Computed values

Calculations on the (100) surface of In3SbTe2 (Immm) (8.6 Å film) with r²SCAN+SOC (remark: doubtful: it includes the strain energy of another functional's geometry) yield a surface formation energy of 0.35 J/m².
With GGA-PBEsol, we obtain for the (110) surface of YScIrNi (F-43m) (6.9 Å film) a surface formation energy of 1.49 J/m².
With r²SCAN, we obtain for a (0 0 1) slab of Cu1 Nb1 Rh2 (P4/mmm) (top layer a half layer of Rh, then NbCu) a surface formation energy of 2.71 J/m².
Calculations on a (2 1 1) slab of Sb1 Sc1 Zr2 (P4_2/mmc) with r²SCAN yield a surface formation energy of 1.25 J/m².
Calculations on the (11-2) surface of NbSe2I2 (C2/m) with r²SCAN+rVV10 yield a surface formation energy of 0.22 J/m².
With r²SCAN, we obtain for a (1 0 0) slab of In2 Sn1 Ti5 (I4/mmm) (10.3 Å film) a surface formation energy of 1.53 J/m².
With GGA-PBEsol, we obtain for a (10-10) slab of Al5 Si1 (P-62m) (16.9 Å film) a surface formation energy of 1.10 J/m².
Calculations on a (0 0 1) slab of N2 Ti5 (C2/c) (top layer Ti, then Ti and N) with r²SCAN yield a surface formation energy of 2.63 J/m².
Calculations on a (01-18) slab of Mg3 Ni1 O8 Si2 (R-3m) with r²SCAN+U yield a surface formation energy of 1.91 J/m².
With r²SCAN+rVV10, we obtain for a (0 1 3) slab of Hf2 Sn1 (Pnma) a surface formation energy of 1.83 J/m².
Calculations on a (10-11) slab of La5 Sb3 (P6_3/mcm) (top layer a half layer of La, then Sb, La, LaSb, La, Sb, 2 La and Sb) with r²SCAN+rVV10 yield a surface formation energy of 1.01 J/m².
With HSE, we obtain for a (0 1 0) slab of yttrium sesquitelluride (Y2Te3) (Fddd) (12.1 Å film) a surface formation energy of 0.36 J/m².
With vdW-DF3-opt2, we obtain for a (0001) slab of niobium sesquioxide (Nb2O3) (R-3) (9.6 Å film) (remark: doubtful: it includes the strain energy of another functional's geometry) a surface formation energy of 1.93 J/m².
With GGA-PBEsol, we obtain for a (0 1 0) slab of In2 Mg1 Rh3 (Cmmm) (13.4 Å film) a surface formation energy of 1.66 J/m².
With GGA-PBEsol, we obtain for the (311) surface of Mg2NiRh5Si2 (P4/mbm) a surface formation energy of 1.84 J/m².
Calculations on a (1 -2 2) slab of Ba6 Bi2 O11 (P1) with r²SCAN (remark: may be polar) yield a surface formation energy of 0.85 J/m².
Calculations on a (0 0 1) slab of C1 Co1 Y1 (P4_2/mmc) (top layer a half layer of CoC, then Y) with r²SCAN yield a surface formation energy of 1.92 J/m².
Calculations on a (1 0 1) slab of Al1 Cr5 (P4/mmm) (10.9 Å film) with GGA-PBEsol (remark: doubtful) yield a surface formation energy of 3.22 J/m².
With r²SCAN, we obtain for a (1 0 0) slab of spinel cobalt chromite a surface formation energy of 1.75 J/m².
With r²SCAN, we obtain for the (100) surface of ZrMn2Fe6 (I41/amd) a surface formation energy of 2.04 J/m².
Calculations on the (001) surface of MgSn2O3 (Pnma) (another cut) with r²SCAN yield a surface formation energy of 0.52 J/m².
Calculations on a (3 1 1) slab of O4 Ti2 V1 (Fdd2) with r²SCAN yield a surface formation energy of 1.46 J/m².
With HSE, we obtain for a (10-10) slab of Au1 In1 Sc1 (P6_3/mmc) (8.3 Å film) (remark: doubtful: it includes the strain energy of another functional's geometry) a surface formation energy of 1.30 J/m².
Calculations on a (1 0 0) slab of Co1 Fe1 P1 (Pnma) (top layer Fe, then Co) with r²SCAN yield a surface formation energy of 1.91 J/m².
With r²SCAN+rVV10, we obtain for a (1 0 -3) slab of Ag3 Ge3 P6 Si1 Sn1 (Cm) (remark: may be polar) a surface formation energy of 1.09 J/m².
Calculations on a (3 3 1) slab of ordered Ga0.25Al0.75Sb (P-43m) with r²SCAN+rVV10 (remark: may be polar) yield a surface formation energy of 0.90 J/m².
With r²SCAN, we obtain for a (0 0 1) slab of ordered ZnSiAs0.5P1.5 (C2) a surface formation energy of 1.01 J/m².
With r²SCAN+U, we obtain for the (10-10) surface of LuCuO3 (P63cm) a surface formation energy of 1.03 J/m².
With r²SCAN, we obtain for the (110) surface of NiRu (Pmmn) a surface formation energy of 2.39 J/m².
Calculations on the (100) surface of Hf3Al2 (P42/mnm) with r²SCAN yield a surface formation energy of 2.00 J/m².
With r²SCAN, we obtain for a (1 -1 0) slab of Bi1 Ca1 O6 Sr1 Y1 (P-1) a surface formation energy of 1.17 J/m².
Calculations on a (20-21) slab of hcp scandium (P6_3/mmc) with r²SCAN yield a surface formation energy of 1.32 J/m².